Calculated properties

La0.5Y0.5InO3/Sr0.5Pb0.5HfO3 on Sr0.5Pb0.5HfO3(001) by a dielectric-dependent hybrid + SOC (remark: this method failed a lab check: barrier for electrons) => ΔEc (Sr₀.₅Pb₀.₅HfO₃ relative to La₀.₅Y₀.₅InO₃) 0.124 eV